First-principles data

r²SCAN gives Ti4Mn3Cu in P4/mmm a Re(ε) at 633 nm of 6.6 and an Im(ε) at 633 nm of 23.

r²SCAN gives AlNiSi in R3̄m a Re(ε) at 633 nm of 0.01 and an Im(ε) at 633 nm of 7.6.

r²SCAN predicts that P₃S₄Sc₈ in C2/m has a Re(ε) at 633 nm of 0.14 and an Im(ε) at 633 nm of 6.1.

r²SCAN gives AlPd₂Pt₅ in I4/mmm a Re(ε) at 633 nm of -19 and an Im(ε) at 633 nm of 30.

r²SCAN predicts that N₃STi₄ in P6₃/mmc has a Re(ε) at 633 nm of -20 and an Im(ε) at 633 nm of 16.

r2SCAN+rVV10 gives Ni2InTe3 in P-3m1 a Re(ε) at 633 nm of -6.1 and an Im(ε) at 633 nm of 21.

r²SCAN predicts that BaCa₂Pt₂ in I4/mmm has a Re(ε) at 633 nm of 0.11 and an Im(ε) at 633 nm of 9.6.

r²SCAN predicts that Ge₂MgRh in Cmcm has a Re(ε) at 633 nm of 2.2 and an Im(ε) at 633 nm of 22.